Computed values

monoclinic mercuric cyanamide (P2<sub>1</sub>/c, No. 14)
functional: r²SCAN+rVV10
cell volume V: 240.2 Å³
number of formula units Z: 4

B11 ZrAg (P4/nmm)
functional: r²SCAN+SOC
cell volume V: 79.98 Å³
number of formula units Z: 2
volume per atom: 20.00 Å³

orthorhombic Ge<sub>2</sub>OSb<sub>2</sub> (Cmc2<sub>1</sub>, No. 36)
functional: hybrid DFT (HSE06)
conventional cell volume: 524.0 Å³
number of formula units Z: 4

CoSO4 (Cmcm)
functional: r²SCAN+U
unit cell volume: 268.1 Å³
number of atoms in the cell: 24